compound, symmetry, method, remark, result
TaRh2Au, No. 123, r²SCAN, -, interband contribution to ε2 at 0.5 eV 13; interband contribution to ε2 at 0.75 eV 20; interband contribution to ε2 at 1 eV 30; interband contribution to ε2 at 1.25 eV 38; interband contribution to ε2 at 1.5 eV 34; interband contribution to ε2 at 2 eV 38
ScTi3C2S2, No. 156, r²SCAN, "metallic, and in good metals electrons carry most of the heat", B/G ratio 1.31; longitudinal elastic wave velocity (vl) 8.93 km/s; shear wave velocity 5.50 km/s; average speed of sound 6.06 km/s; Debye temperature (ΘD) 766 K; minimum lattice contribution to the thermal conductivity 2.0 W m⁻¹ K⁻¹